Calculated properties

BiMg2O2(PO4) (Pnma) by HSE06 => high-frequency dielectric constant 3.21, refraction index 1.79, n_max − n_min 0.126, reflectance in the transparent region below the gap 0.081, electronic polarizability 12.5 Å³ per formula unit